DFT results

With PBEsol+DMFT, we obtain for Mn2IrCo2PtAl2 (P-4m2) a maximum long-time d-shell magnetic moment in the paramagnetic phase of 3.630 μB and a maximum equal-time d-shell moment of 3.781 μB.